Computed values

Q: What does r²SCAN give for Ba₃AlB₃O₉ [R3̄, rhombohedral]?
A: The stiffness matrix element C15 is 11.6 GPa.

Q: What does r²SCAN give for Pd₁₂FeCr₃ [P4/mmm, tetragonal]?
A: The stiffness matrix element C11 is 215 GPa, the stiffness matrix element C12 is 149 GPa, the stiffness matrix element C13 is 149 GPa, the stiffness matrix element C33 is 216 GPa, the stiffness matrix element C44 is 90.8 GPa and the stiffness matrix element C66 is 93.2 GPa.

Task: estimate the r²SCAN result for Ga₂RhLa₂ [C2/m, monoclinic].
Answer: stiffness matrix element C44 27.3 GPa, stiffness matrix element C55 35.0 GPa, stiffness matrix element C66 13.6 GPa, stiffness matrix element C15 -2.3 GPa, stiffness matrix element C25 -3.7 GPa and stiffness matrix element C35 -10.5 GPa

Q: What does r²SCAN+U give for mullite-type Mn₂PrO₅?
A: The stiffness matrix element C11 is 199 GPa, the stiffness matrix element C12 is 108 GPa, the stiffness matrix element C13 is 115 GPa, the stiffness matrix element C22 is 356 GPa, the stiffness matrix element C23 is 114 GPa and the stiffness matrix element C33 is 321 GPa.

Q: What does r²SCAN give for Y9Mg5Pt4 [P4/mmm]?
A: The stiffness matrix element C11 is 75.7 GPa, the stiffness matrix element C12 is 46.8 GPa, the stiffness matrix element C13 is 48.8 GPa, the stiffness matrix element C33 is 96.2 GPa, the stiffness matrix element C44 is 41.1 GPa and the stiffness matrix element C66 is 27.9 GPa.

Q: What does r²SCAN give for Pt₂PdTe₄ [C2/m, monoclinic]?
A: The stiffness matrix element C11 is 85.9 GPa, the stiffness matrix element C12 is 60.1 GPa, the stiffness matrix element C13 is 59.2 GPa, the stiffness matrix element C22 is 140 GPa, the stiffness matrix element C23 is 68.6 GPa and the stiffness matrix element C33 is 107 GPa.

Q: What does r²SCAN give for SnHf₃Sr₄O₁₂ [P1̄, triclinic]?
A: The stiffness matrix element C45 is 0.0 GPa, the stiffness matrix element C46 is -0.4 GPa and the stiffness matrix element C56 is 0.5 GPa.

Task: estimate the r²SCAN result for RhNiCa₂Ge₄ [Amm2, orthorhombic].
Answer: stiffness matrix element C11 124 GPa, stiffness matrix element C12 95.1 GPa, stiffness matrix element C13 36.5 GPa, stiffness matrix element C22 158 GPa, stiffness matrix element C23 49.3 GPa and stiffness matrix element C33 91.8 GPa

Task: estimate the r²SCAN+rVV10 result for Ba₄Ge₂Te₅Se₃ [P1, triclinic].
Answer: stiffness matrix element C24 -11.8 GPa, stiffness matrix element C25 0.2 GPa, stiffness matrix element C26 0.8 GPa, stiffness matrix element C34 8.1 GPa, stiffness matrix element C35 0.5 GPa and stiffness matrix element C36 0.6 GPa

Q: What does r²SCAN give for Zn₂SrF₆ [C2/m, monoclinic]?
A: The stiffness matrix element C46 is 6.2 GPa.

Task: estimate the r²SCAN result for IrRuBaO₆ [P312, trigonal].
Answer: stiffness matrix element C11 208 GPa, stiffness matrix element C12 128 GPa, stiffness matrix element C13 56.1 GPa, stiffness matrix element C33 96.0 GPa, stiffness matrix element C44 32.5 GPa and stiffness matrix element C15 -14.0 GPa

Q: What does r²SCAN give for Al₃Pd₂Ba [Cmcm, orthorhombic]?
A: The stiffness matrix element C11 is 124 GPa, the stiffness matrix element C12 is 74.9 GPa, the stiffness matrix element C13 is 38.6 GPa, the stiffness matrix element C22 is 135 GPa, the stiffness matrix element C23 is 65.5 GPa and the stiffness matrix element C33 is 184 GPa.

Q: What does r²SCAN give for Ca2Au7Zn12 [P-6]?
A: The stiffness matrix element C11 is 99.3 GPa, the stiffness matrix element C12 is 74.9 GPa, the stiffness matrix element C13 is 87.1 GPa, the stiffness matrix element C33 is 104 GPa and the stiffness matrix element C44 is 27.8 GPa.

Task: estimate the r²SCAN+rVV10 result for Cu₂Te [C2/m, monoclinic].
Answer: stiffness matrix element C11 132 GPa, stiffness matrix element C12 46.8 GPa, stiffness matrix element C13 12.9 GPa, stiffness matrix element C22 95.6 GPa, stiffness matrix element C23 21.1 GPa and stiffness matrix element C33 39.6 GPa

Task: estimate the r²SCAN result for RuBaO₄F [P1̄, triclinic].
Answer: stiffness matrix element C44 3.6 GPa, stiffness matrix element C55 19.2 GPa, stiffness matrix element C66 11.6 GPa, stiffness matrix element C14 2.8 GPa, stiffness matrix element C15 -2.0 GPa and stiffness matrix element C16 2.9 GPa

Q: What does r²SCAN+rVV10 give for PdSbTe₄ [P2/m, monoclinic]?
A: The stiffness matrix element C11 is 49.7 GPa, the stiffness matrix element C12 is 36.4 GPa, the stiffness matrix element C13 is 51.3 GPa, the stiffness matrix element C22 is 98.3 GPa, the stiffness matrix element C23 is 35.3 GPa and the stiffness matrix element C33 is 90.8 GPa.